We ran r2SCAN+rVV10 on Pt2La2Te [P4/mbm] and found that its Bader volume averaged over La sites is 20.8 Å^3, its Bader volume averaged over Pt sites is 25.5 Å^3 and its Bader volume averaged over Te sites is 31.8 Å^3.

We ran r²SCAN on Mg4Y3S8 [C2/m] and found that its Bader volume averaged over Y sites is 14.3 Å^3, its Bader volume averaged over Mg sites is 5.9 Å^3 and its Bader volume averaged over S sites is 30.7 Å^3.

We ran r2SCAN+rVV10 on Cs3SnCl6 [P21/c] and found that its Bader volume averaged over Cs sites is 39.2 Å^3, its Bader volume averaged over Sn sites is 16.5 Å^3 and its Bader volume averaged over Cl sites is 36.1 Å^3.

When PdCaO3 [R-3] is calculated with r²SCAN, the Bader volume averaged over Ca sites is 11.7 Å^3, the Bader volume averaged over Pd sites is 11.4 Å^3 and the Bader volume averaged over O sites is 13.2 Å^3.

When NpGaLiCl6 [P42nm] is calculated with r2SCAN+U, the Bader volume averaged over Li sites is 4.1 Å^3, the Bader volume averaged over Ga sites is 22.5 Å^3, the Bader volume averaged over Np sites is 18.6 Å^3 and the Bader volume averaged over Cl sites is 34.1 Å^3.

When Ga16Os7Zr6 [Fm-3m] is calculated with r²SCAN, the Bader volume averaged over Zr sites is 15.3 Å^3, the Bader volume averaged over Os sites is 21.6 Å^3 and the Bader volume averaged over Ga sites is 14.3 Å^3.

We ran r2SCAN+rVV10 on YCsI4 [C2/c] and found that its Bader volume averaged over Cs sites is 40.3 Å^3, its Bader volume averaged over Y sites is 15.9 Å^3 and its Bader volume averaged over I sites is 53.9 Å^3.

When Ni8AlGe2 [C2/m] is calculated with r²SCAN, the Bader volume averaged over Ni sites is 11.7 Å^3, the Bader volume averaged over Al sites is 5.5 Å^3 and the Bader volume averaged over Ge sites is 12.5 Å^3.

We ran r²SCAN on InPt6V [P4/mmm] and found that its Bader volume averaged over V sites is 9.0 Å^3, its Bader volume averaged over Pt sites is 17.0 Å^3 and its Bader volume averaged over In sites is 12.9 Å^3.

We ran r²SCAN on potassium ruthenate(VI) (K2RuO4) [Pnma] and found that its Bader volume averaged over K sites is 19.8 Å^3, its Bader volume averaged over Ru sites is 12.6 Å^3 and its Bader volume averaged over O sites is 18.3 Å^3.

We ran r²SCAN on Au4In2SnSb [Fmmm] and found that its Bader volume averaged over Au sites is 25.6 Å^3, its Bader volume averaged over In sites is 19.1 Å^3, its Bader volume averaged over Sn sites is 20.3 Å^3 and its Bader volume averaged over Sb sites is 22.8 Å^3.

When In8CoY2 [P4/mmm] is calculated with r²SCAN, the Bader volume averaged over Y sites is 16.9 Å^3, the Bader volume averaged over Co sites is 15.8 Å^3 and the Bader volume averaged over In sites is 25.3 Å^3.

When WLu2O6 [P212121] is calculated with r²SCAN, the Bader volume averaged over Lu sites is 11.8 Å^3, the Bader volume averaged over W sites is 8.6 Å^3 and the Bader volume averaged over O sites is 13.3 Å^3.

We ran r²SCAN on K2Cm2Ti3O10 [I4/mmm] and found that its Bader volume averaged over K sites is 18.6 Å^3, its ⟨V_Bader⟩(Cm) is 16.6 Å^3, its Bader volume averaged over Ti sites is 6.7 Å^3 and its Bader volume averaged over O sites is 12.9 Å^3.

We ran r²SCAN on KTaP4O13 [P212121] and found that its Bader volume averaged over K sites is 18.8 Å^3, its Bader volume averaged over Ta sites is 8.9 Å^3, its Bader volume averaged over P sites is 3.0 Å^3 and its Bader volume averaged over O sites is 17.3 Å^3.

We ran r²SCAN on AlCr4Nb [F-43m] and found that its Bader volume averaged over Nb sites is 15.1 Å^3, its Bader volume averaged over Cr sites is 13.4 Å^3 and its Bader volume averaged over Al sites is 10.1 Å^3.

When Ga2Pt9Ti [P4/mmm] is calculated with r²SCAN, the Bader volume averaged over Ti sites is 8.6 Å^3, the Bader volume averaged over Pt sites is 16.7 Å^3 and the Bader volume averaged over Ga sites is 10.4 Å^3.

When C3H10N10O [P-1] is calculated with r2SCAN+rVV10, the Bader volume averaged over C sites is 6.2 Å^3, the Bader volume averaged over H sites is 3.7 Å^3, the Bader volume averaged over O sites is 14.3 Å^3 and the Bader volume averaged over N sites is 13.3 Å^3.

We ran r²SCAN on aluminium diboride (AlB2) [P6/mmm] and found that its Bader volume averaged over Al sites is 4.3 Å^3 and its Bader volume averaged over B sites is 10.5 Å^3.

When Ga5Ir6Ti [Immm] is calculated with r²SCAN, the Bader volume averaged over Ti sites is 8.5 Å^3, the Bader volume averaged over Ir sites is 18.3 Å^3 and the Bader volume averaged over Ga sites is 10.0 Å^3.

When Ti3NiSi3 [C2/m] is calculated with r²SCAN, the Bader volume averaged over Ti sites is 10.6 Å^3, the Bader volume averaged over Ni sites is 14.1 Å^3 and the Bader volume averaged over Si sites is 17.7 Å^3.

When tellurium (Te) [R-3m] is calculated with r2SCAN+rVV10, the Bader volume averaged over Te sites is 31.9 Å^3.

We ran r²SCAN on LiP7 [I41/acd] and found that its Bader volume averaged over Li sites is 4.2 Å^3 and its Bader volume averaged over P sites is 23.5 Å^3.

We ran r2SCAN+rVV10 on Ti5S8 [Pm] and found that its Bader volume averaged over Ti sites is 9.1 Å^3 and its Bader volume averaged over S sites is 23.7 Å^3.